* non-crystalline In21.5Ga8.5Zn6.5Sn4O59.5: r²SCAN+rVV10 (remark: a learned potential made the glass) density 6.41 g/cm³
* WTi6N8 (Fm-3m): DFT (r2SCAN) density 6.47 g/cm³, cohesive energy 6.56 eV/atom, states at Fermi level 0.45 per eV per atom